{"compound": "LiNiO2", "space_group": "I41/amd", "method": "PET-MAD-S 1.6 (machine-learned potential)", "volume of the conventional unit cell [Å³]": 127.8, "number of formula units Z": 4, "volume per atom [Å³]": 7.986}
{"compound": "wurtzite-kesterite CZSiS", "method": "r²SCAN", "volume of the conventional unit cell (Z = 2) [Å³]": 287.0}
{"compound": "yttrium oxytelluride", "space_group": "#164", "method": "HSE06", "volume of the conventional unit cell (5 atoms) [Å³]": 94.25}
{"compound": "Li2BaGaAlO2N2", "space_group": "#10", "method": "LDA", "volume of the conventional unit cell (Z = 2) [Å³]": 208.4}
{"compound": "CaSrTi2O6", "space_group": "#225", "method": "PBEsol", "volume of the conventional unit cell [Å³]": 463.0, "number of formula units Z": 4}
{"compound": "PaPdGa5", "space_group": "#123", "method": "r²SCAN", "volume of the conventional unit cell (Z = 1) [Å³]": 129.2}
{"compound": "CsCl-type MgPd", "space_group": "Pm-3m", "method": "r²SCAN", "volume of the conventional unit cell (2 atoms) [Å³]": 31.54}
{"compound": "BaY", "space_group": "#164", "method": "HSE06", "volume of the conventional unit cell (4 atoms) [Å³]": 178.4}
{"compound": "HgBiAs", "space_group": "#156", "method": "PBEsol", "volume of the conventional unit cell [Å³]": 78.99, "number of atoms in the cell": 3, "volume per atom [Å³]": 26.33}
{"compound": "TiPtSi", "space_group": "#216", "method": "r²SCAN", "volume of the conventional unit cell [Å³]": 202.3, "number of formula units Z": 4}
{"compound": "betaII-trilithium vanadate", "method": "r2SCAN+U", "volume of the conventional unit cell (16 atoms) [Å³]": 167.5}
{"compound": "SrAu2Si2", "space_group": "#129", "method": "r²SCAN", "volume of the conventional unit cell (Z = 2) [Å³]": 199.4, "volume per atom [Å³]": 19.94}
{"compound": "Ba2Mg6Si3", "space_group": "#189", "method": "r²SCAN", "volume of the conventional unit cell [Å³]": 284.7, "number of formula units Z": 1, "volume per atom [Å³]": 25.89}
{"compound": "C4H10NO5Re", "space_group": "Pca21", "method": "rVV10", "volume of the conventional unit cell (Z = 4) [Å³]": 778.2}
{"compound": "Zr2VFe5B2", "space_group": "#127", "method": "r²SCAN", "volume of the conventional unit cell [Å³]": 236.6, "number of atoms in the cell": 20, "volume per atom [Å³]": 11.83}
{"compound": "AgSbF2Br2", "space_group": "#31", "method": "PBE+D3(BJ)", "volume of the conventional unit cell [Å³]": 260.4, "number of atoms in the cell": 12}
{"compound": "AlB3As4", "space_group": "#187", "method": "GFN1-xTB (tight binding)", "remark": "doubtful: it relaxed to a cell whose proportions differ from the given one's by over 8%", "volume of the conventional unit cell (8 atoms) [Å³]": 146.9}
{"compound": "CaAuZn2Ga", "space_group": "#44", "method": "r²SCAN", "volume of the conventional unit cell (Z = 2) [Å³]": 193.9}
{"compound": "Hf2Rh5Sn", "space_group": "#55", "method": "r²SCAN", "volume of the conventional unit cell [Å³]": 252.8, "number of formula units Z": 2}
{"compound": "germanium(IV) oxide", "space_group": "#9", "method": "r²SCAN", "volume of the conventional unit cell (Z = 8) [Å³]": 387.6}
{"compound": "grattarolaite (Fe3PO7)", "space_group": "R3m", "method": "r²SCAN", "remark": "not the ground state", "volume of the conventional unit cell (hexagonal axes) [Å³]": 386.8, "number of atoms in the cell": 33, "volume per atom [Å³]": 11.72}
{"compound": "MgCdZnSe3", "space_group": "#186", "method": "r²SCAN", "volume of the conventional unit cell (12 atoms) [Å³]": 311.2, "volume per atom [Å³]": 25.93}
{"compound": "BaRa2Al3Si3H3", "space_group": "#146", "method": "PBEsol", "volume of the conventional unit cell (hexagonal axes, 36 atoms) [Å³]": 764.0}
{"compound": "CsRb2AgF4", "space_group": "Cmcm", "method": "r²SCAN", "volume of the conventional unit cell [Å³]": 723.2, "number of formula units Z": 4}